r2SCANh gives MgCdZn2S4 [I-42m, No. 121] a cell volume of 346.6 Å³ and a number of formula units Z of 2.
MACE-MPA-0 (machine-learned potential) gives B2 ZnY [Pm-3m, No. 221] a cell volume of 45.73 Å³ and a number of formula units Z of 1.
PBEsol gives WMoO6 [Imma, No. 74] a cell volume of 446.2 Å³ and a number of formula units Z of 4.
r2SCAN predicts that CuNbSe2 [P63mc, No. 186] has a cell volume (Z = 2) of 150.9 Å³ and a volume per atom of 18.86 Å³.
MACE-MPA-0 (machine-learned potential) predicts that Ni3Pd [I4/mmm] has a cell volume of 96.88 Å³ and a number of formula units Z of 2.
SevenNet-l3i5 (machine-learned potential) gives orthorhombic dimolybdenum carbide a cell volume of 151.4 Å³ and a number of formula units Z of 4.
r2SCAN predicts that Pu2Rh2In [P4/mbm, No. 127] has a cell volume (Z = 2) of 213.6 Å³.
r2SCAN+rVV10 gives InSi2P [P21/m] a cell volume of 360.6 Å³ and a number of formula units Z of 4.
r2SCANh gives Pb2Sn2S3Te [Pmmm, No. 47] a cell volume of 220.5 Å³ and a number of atoms in the cell of 8.
LDA predicts that B2 TiPt [Pm-3m] has a cell volume (2 atoms) of 30.24 Å³.
r2SCAN+U gives RbCuMnF6 [P-4m2] a cell volume (Z = 2) of 252.4 Å³.
r2SCAN0 predicts that chalcopyrite copper indium diselenide [I-42d, No. 122] has a cell volume of 390.9 Å³ and a number of atoms in the cell of 16.
MACE-MPA-0 (machine-learned potential) gives HfTaNiSi3 [Amm2] a cell volume of 181.6 Å³ and a number of formula units Z of 2.
HSE06 predicts that CdGa4Sb4S [R3m, No. 160] has a cell volume (hexagonal axes, Z = 3) of 850.2 Å³.
GFN1-xTB (tight binding) gives Ti4S3Se4Te [P3m1, No. 156] (remark: doubtful: it relaxed to a cell whose proportions differ from the given one's by over 8%) a cell volume of 222.1 Å³ and a number of formula units Z of 1.
r2SCAN+D3(BJ) predicts that TaSn3Se8 [C2/m, No. 12] has a cell volume of 623.2 Å³, a number of formula units Z of 2 and a volume per atom of 25.97 Å³.
vdW-DF3-opt2 gives Hf2TiSe2Te4 [C2/m, No. 12] a cell volume (18 atoms) of 491.1 Å³.
PBEsol+D3 predicts that Sr2SnGaSi [Pm, No. 6] has a cell volume (5 atoms) of 131.6 Å³.
PBEsol gives ZrSi5C3Ge3 [Pm, No. 6] a cell volume of 184.0 Å³ and a number of formula units Z of 1.
HSEsol gives TaNi5Al4 [P4/mmm, No. 123] a cell volume of 119.1 Å³ and a number of atoms in the cell of 10.
r2SCAN predicts that Ba6CeO8 [Fm-3m, No. 225] has a cell volume (60 atoms) of 1301 Å³ and a volume per atom of 21.69 Å³.
PBEsol predicts that Li3VSe4 [P-43m, No. 215] has a cell volume of 227.7 Å³ and a number of atoms in the cell of 8.
PBE+D3(BJ) gives WSeTe [P63mc, No. 186] a cell volume (Z = 2) of 131.5 Å³ and a volume per atom of 21.92 Å³.
SevenNet-l3i5 (machine-learned potential) gives LaRhSn [P-62m, No. 189] a cell volume (9 atoms) of 210.0 Å³ and a volume per atom of 23.33 Å³.
PBEsol gives Al2P [P-3m1, No. 164] a cell volume (6 atoms) of 99.54 Å³.
PBEsol gives LaScAl2O6 [P-3m1, No. 164] a cell volume (10 atoms) of 117.6 Å³ and a volume per atom of 11.76 Å³.
MEAM (force field) gives MnFe [Cmcm, No. 63] a cell volume of 194.5 Å³ and a number of atoms in the cell of 16.
PBEsol predicts that CdZn4Te5 [R3m, No. 160] has a cell volume (hexagonal axes) of 873.1 Å³ and a number of formula units Z of 3.
PBEsol gives Ba2Y2Si2O [I4/mmm, No. 139] a cell volume (14 atoms) of 367.6 Å³ and a volume per atom of 26.25 Å³.
HSE06 predicts that Zr2TiN [P63/mmc, No. 194] has a cell volume (Z = 2) of 132.9 Å³ and a volume per atom of 16.61 Å³.
r2SCAN predicts that Ca2Zn15Ga2 [R-3m, No. 166] has a cell volume (hexagonal axes, Z = 3) of 911.4 Å³.
r2SCAN predicts that LaYCu2O2Te2 [P4mm, No. 99] has a cell volume (Z = 1) of 156.4 Å³ and a volume per atom of 19.55 Å³.